Computed values

When trigonal Br₆HgNpSn (P312, no. 149) is calculated with r2SCAN+rVV10, the μ_Hg is -0.04 Bohr magnetons, the μ_Np is 3.04 Bohr magnetons and the μ_Br is -0.03 Bohr magnetons.
We ran r2SCAN meta-GGA on rhombohedral FeNi₃Zr₂ (R-3m, no. 166) and found that its μ_Zr is -0.35 Bohr magnetons, its μ_Fe is 2.76 Bohr magnetons and its μ_Ni is 0.37 Bohr magnetons.
We ran r2SCAN meta-GGA on cubic Ag₃CaO₁₂Rh₄ (Im-3, no. 204) and found that its μ_Rh is 0.14 Bohr magnetons.
When hexagonal CeClHI (P6₃mc, no. 186) is calculated with r2SCAN+rVV10, the μ_Ce is 0.94 Bohr magnetons.
When Ni6AgAl (P4/mmm) is calculated with r2SCAN meta-GGA, the μ_Al is -0.03 Bohr magnetons.
When triclinic C₂₆H₂₀MnN₁₀O₄S₂ (P-1, no. 2) is calculated with r2SCAN+rVV10, the μ_Mn is 4.13 Bohr magnetons.
We ran r2SCAN meta-GGA on cubic MgO₆SbSr₂ (Fm-3m, no. 225) and found that its μ_O is 0.16 Bohr magnetons.
When Cs2PuCl4 (I4/mmm) is calculated with r2SCAN+U, the μ_Pu is 5.42 Bohr magnetons.
When tetragonal B₂Fe₅Ti₂V (P4/mbm, no. 127) is calculated with r2SCAN meta-GGA, the μ_Ti is -0.12 Bohr magnetons and the μ_V is -0.22 Bohr magnetons.
We ran r2SCAN meta-GGA on orthorhombic GaSn₃Ti₁₂ (Pmmm, no. 47) and found that its μ_Ga is -0.05 Bohr magnetons.
When Sc3TaFe8 (P3m1) is calculated with r2SCAN meta-GGA, the μ_Ta is -0.94 Bohr magnetons.
We ran r2SCAN meta-GGA on rhombohedral F₆GaGd (R-3, no. 148) and found that its μ_Gd is 6.85 Bohr magnetons.
We ran r2SCAN+rVV10 on monoclinic Cl₈H₂NaTc (C2/m, no. 12) and found that its μ_Tc is 1.48 Bohr magnetons.
When YbIr (Pm-3m) is calculated with r2SCAN meta-GGA, the μ_Yb is 0.63 Bohr magnetons.
We ran r2SCAN meta-GGA on Fr2NaAmF6 (Fm-3m) and found that its μ_Am is 5.38 Bohr magnetons.
We ran r2SCAN+U on rhombohedral CeCsI₆Na₂ (R3, no. 146) and found that its μ_Ce is 1.03 Bohr magnetons.
We ran r2SCAN meta-GGA on rhombohedral Ba₃IrO₉Rh₂ (R-3m, no. 166) and found that its μ_Rh is 0.15 Bohr magnetons and its μ_Ir is 0.13 Bohr magnetons.
We ran r2SCAN meta-GGA on Fr5OsO6 (C2/m) and found that its μ_Os is 0.40 Bohr magnetons.
We ran r2SCAN meta-GGA on monoclinic Ni₂PdRh₆ (C2/m, no. 12) and found that its μ_Ni is 0.98 Bohr magnetons and its μ_Pd is 0.21 Bohr magnetons.
We ran r2SCAN+rVV10 on monoclinic CrRb₃Se₆Y₂ (C2/m, no. 12) and found that its μ_Cr is 3.02 Bohr magnetons.
When PuTiBr6 (C2/m) is calculated with r2SCAN+U+rVV10, the μ_Pu is 4.82 Bohr magnetons and the μ_Ti is 0.89 Bohr magnetons.
We ran r2SCAN+rVV10 on triclinic C₁₄H₂₀CoN₁₈S₂ (P-1, no. 2) and found that its μ_Co is 2.55 Bohr magnetons.
We ran r2SCAN meta-GGA on rhombohedral GaNa₄Np₃S₈ (R-3m, no. 166) and found that its μ_Ga is 0.04 Bohr magnetons and its μ_Np is 3.52 Bohr magnetons.
When tetragonal Fe₄NbSi₂ (P4₂/mnm, no. 136) is calculated with r2SCAN meta-GGA, the μ_Fe is 2.39 Bohr magnetons and the μ_Si is -0.07 Bohr magnetons.